Calculated properties

Formula  Space group  Case  Theory  Result  measured
B1 Rb1 S4 Th1  P2_1/m  -  DFT-r2SCAN  formation energy per atom -1.6 eV/atom  -
mercury cadmium telluride HgCd3Te4  P-43m  Vac(Hg)^0 center, at the Hg-rich extreme  r²SCAN+rVV10  unrelaxed E_form 2.32 eV; change in total magnetic moment 0.0 Bohr magnetons  -
ZnTe(100) grown on Ba2In2O5(100)  -  -  r²SCAN+rVV10  closest atomic contact across the interface 1.84 Å  -
Fm-3m LiH(100) on Amm2 BaTiO3(100)  -  -  r²SCAN+rVV10 with HSE06 band edges  VBM of LiH relative to BaTiO3 1.89 eV; CBM of LiH relative to BaTiO3 2.33 eV  -
barium lanthanum bismuth selenide BaLaBi2Se6  P2_1/c  -  DFT-HSE06  theoretical Eg (direct) 1.44 eV; theoretical SOC-corrected band gap 0.58 eV; theoretical Eg^dir (with SOC) 1.10 eV  -
lithium barium silver oxide LiBa2AgO4  P4/mmm  -  DFT-r2SCAN  atomic volume 16 A^3/atom  -
γ′-gallium selenide  -  -  an independent-particle absorption spectrum (r²SCAN, shifted to HSE06's gap)  theoretical absorption onset offset E_onset − Eg 0.26 eV; Δn at 589 nm 0.066; 589 nm refractive index 2.92  GaSe (phase not stated): size of the birefringence 0.373 (single crystal, negative uniaxial), refractive index 3 (at 514 nm, coarsely rounded value)
KZnB3O6  P-1  -  r²SCAN0  theoretical widest gap in the density of states around EF 7.306 eV; theoretical HOMO-LUMO energy gap ΔEHL 7.306 eV  -